* ZnAl2SnAs4 (space group #121): r2SCAN heat of formation -0.45 eV per atom
* CsTl2YI6 (space group #146): r²SCAN+rVV10 volume 48.1 Å3/atom
* K3ScTa2O9 (space group #164), neutral vacant O site (next to 1 Sc and 1 Ta), cell size N_atoms = 30: HSE06 density of states within about 0.4 eV of the Fermi energy 0.300 states/eV per atom
* BaAu2F8 (space group #82): r²SCAN shifted to the HSE06 gap refractive index for 589 nm light polarised normal to the c axis 1.71, n (E ∥ c, λ = 589 nm) 1.58
* Chevrel-type CdMo6Se8: r2SCAN average Bader volume per Cd atom 20.2 Å^3, average Bader volume per Mo atom 14.1 Å^3, average Bader volume per Se atom 26.3 Å^3
* TaWV2S8 (space group #25), ferromagnetic order: rev-vdW-DF2 volume 18.0 Å3/atom
* HfTi5C5 (space group #12): r2SCAN bulk resistivity times mean free path along the axis where the product is largest 27.0 ×10⁻¹⁶ Ω m²
* SrCu2As2 (space group I4/mmm): r2SCAN interband contribution to ε2 at 0.5 eV 8.8, interband contribution to ε2 at 0.75 eV 16, interband contribution to ε2 at 1 eV 23, interband contribution to ε2 at 1.25 eV 33, interband contribution to ε2 at 1.5 eV 18, interband contribution to ε2 at 2 eV 7.9
* Rb4NiSbCl12 (space group #65): r²SCAN+U+rVV10 magnetic moment 0.06 μB per atom
* In5BrCl4 (space group #87): HSE06 computed energy gap 1.76 eV
* Sc3Si5 (space group P-62m): MS2 density of states within about 0.4 eV of the Fermi energy 0.336 states/eV per atom
* Cd3ZnTe4 (space group #215): r2SCAN root mean square displacement (RMSD) of zinc atoms along a single axis at 0 K 5.2 pm, root mean square displacement (RMSD) of zinc atoms along a single axis at room temperature 13.8 pm, root mean square displacement (RMSD) of cadmium atoms along a single axis at 0 K 4.8 pm, root mean square displacement (RMSD) of cadmium atoms along a single axis at room temperature 14.6 pm, root mean square displacement (RMSD) of tellurium atoms along a single axis at 0 K 4.2 pm, root mean square displacement (RMSD) of tellurium atoms along a single axis at room temperature 12.2 pm
* Ti8Si (space group I4/mmm): r2SCAN Wulff shape elongation 1.01, degree of flatness of the equilibrium particle shape 1, area-weighted mean surface energy from the Wulff construction 1.989 J m⁻², formation energy at a particle size of 5 nm 0.096 eV per atom, sphericity of the Wulff shape 0.96
* FeSn4 (space group #124), (001) plane strained biaxially by +1%: HSE06 density of states within about 0.2 eV of the Fermi energy 0.139 states/eV per atom
* ZrAgAl (space group #187): LDA density of states within about 0.2 eV of the Fermi energy 0.723 states/eV per atom, mean magnitude of the group velocity on the Fermi surface 3.500 10⁵ m/s
* TbCd2 (space group P6/mmm): r2SCAN (remark: metallic, and in good metals electrons carry most of the heat) B/G 1.77, longitudinal speed of sound 3.52 km/s, vt 2.00 km/s, mean acoustic wave velocity 2.23 km/s, characteristic Debye temperature Θ 229 K, minimum lattice contribution to the thermal conductivity 0.50 W/m·K